| Compound | Space group | Case | Theory | Remark | Result |
|---|---|---|---|---|---|
| Cu2In2SiS6 | Cc | - | r2SCAN | - | vibrational free energy at 50 K 39 meV per atom; vibrational free energy at 100 K 35 meV per atom; vibrational free energy at 200 K 16 meV per atom; vibrational free energy at 298 K -12 meV per atom; vibrational free energy at 600 K -140 meV per atom; vibrational free energy at 1000 K -368 meV per atom |
| Rb6InP3S14 | C2/c | point defect Va_S, frac. coords [0.04, 0.48, 0.13], Wyckoff symbol 8f | r2SCAN+rVV10 with HSE06 band edges | From another starting structure this defect rearranged the whole cell, so a lower form exists, its energies are upper limits, and its levels may be wrong | zero-phonon line (ZPL) for hole capture at q = -1 2.58 eV; reorganisation energy λ for hole capture by a centre of charge -1 0.91 eV; average vibrational quantum for hole capture by a center of charge -1 24 meV; lower limit of the Huang-Rhys parameter for hole capture at q = -1 38.0; classical nonradiative hole-trapping barrier (defect charge -1 before capture) 0.76 eV; vertical emission energy for radiative hole capture by the -1 state 1.67 eV |